Calculated properties

calcium tungstate (I4₁/a, No. 88) | PBE | cell volume: 325.5 Å³ | number of formula units Z: 4
Pb₃ZrTiRuO₉ (Amm2, No. 38) | r²SCAN+rVV10 | cell volume: 390.5 Å³ | number of atoms in the cell: 30
B33 ZrNi (Cmcm, No. 63) | SevenNet-0 (machine-learned potential) | cell volume (Z = 4): 134.3 Å³
Zr₅CN₄ (C2/m, No. 12) | PBE | cell volume: 248.0 Å³ | number of atoms in the cell: 20
LaAuSn (P6₃/mmc, No. 194) | r2SCAN | cell volume: 161.5 Å³ | number of formula units Z: 2
FeIrNi6 (P4/mmm) | PET-OMat-S (machine-learned potential) | cell volume (8 atoms): 92.02 Å³
nitrogen dioxide (R3m, No. 160) | r2SCAN | cell volume (hexagonal axes): 237.1 Å³ | number of atoms in the cell: 18
C15 ZrCo₂ | rVV10 | cell volume (Z = 8): 333.8 Å³ | volume per atom: 13.91 Å³
Pt₂Pd₃ (C2/m, No. 12) | MACE-MPA-0 (machine-learned potential) | cell volume (Z = 2): 154.8 Å³
A15 V₃Pb (Pm3̄n, No. 223) | PET-OMat-S (machine-learned potential) | cell volume: 127.0 Å³ | number of atoms in the cell: 8
Sn3VN (C2/m) | r2SCAN (remark: doubtful: the cells may differ in a second way, such as a distortion that only some of them made, so their differences needn't come from the stated change) | cell volume (20 atoms): 428.4 Å³
Pb₂SeTe (P4/mmm, No. 123) | r2SCAN | cell volume: 129.3 Å³ | number of formula units Z: 1
MgHfN₂ (R3̄m, No. 166) | r2SCAN | cell volume (hexagonal axes, Z = 3): 134.5 Å³
niobium arsenide (I4₁md, No. 109) | PBE | cell volume: 141.8 Å³ | number of formula units Z: 4 | volume per atom: 17.72 Å³
Ba₃Ca (P6₃/mmc, No. 194) | PBE | cell volume: 463.2 Å³ | number of atoms in the cell: 8
NbFeSb (P63mc) | SevenNet-0 (machine-learned potential) | cell volume: 103.3 Å³ | number of formula units Z: 2
Ta₃AgAl₂C (Fd3̄m, No. 227) | r2SCAN | cell volume (112 atoms): 1661 Å³
scandium niobate (Pnc2, No. 30) | r2SCAN | cell volume (Z = 2): 140.2 Å³ | volume per atom: 11.68 Å³
cesium ruthenate (Pnma, No. 62) | r2SCAN | cell volume: 635.0 Å³ | number of formula units Z: 4
NaBaBi (P6̄2m, No. 189) | r²SCAN+rVV10 | cell volume: 328.1 Å³ | number of atoms in the cell: 9 | volume per atom: 36.46 Å³
B2 MgY (Pm-3m) | WC | cell volume: 53.00 Å³ | number of formula units Z: 1
delafossite silver cobalt oxide (R3̄m, No. 166) | PBEsol | cell volume (hexagonal axes): 123.8 Å³ | number of atoms in the cell: 12 | volume per atom: 10.32 Å³
LaYAl2O6 (P-3m1) | r2SCAN | cell volume: 126.0 Å³ | number of formula units Z: 1
Sm₃CSb (Pm3̄m, No. 221) | r2SCAN | cell volume (5 atoms): 124.5 Å³
Cu₂InCrS₄ (Pm, No. 6) | r2SCAN | cell volume: 142.3 Å³ | number of formula units Z: 1
Ca₅P₃H (P6₃/mcm, No. 193) | r2SCAN | cell volume (Z = 2): 385.9 Å³ | volume per atom: 21.44 Å³
RbNaLiCuTe₂ (P3m1, No. 156) | HSE06+D3 | cell volume: 149.3 Å³ | number of formula units Z: 1
In₄Se₃S₃ (I4₁md, No. 109) | r2SCAN | cell volume: 2110 Å³ | number of formula units Z: 8 | volume per atom: 26.37 Å³
Ti₂Co₂Al (Immm, No. 71) | EAM (force field) (remark: doubtful: it relaxed to a cell whose proportions differ from the given one's by over 8%) | cell volume (Z = 2): 153.7 Å³ | volume per atom: 15.37 Å³
C13H13F3N2O2 (P-1) | r²SCAN+rVV10 | cell volume (66 atoms): 606.5 Å³
ZnBi₂O₆ (Pmn2₁, No. 31) | PBE | cell volume (Z = 2): 252.8 Å³
CaY₂O₄ (Fd3̄m, No. 227) | r2SCAN | cell volume: 884.8 Å³ | number of formula units Z: 8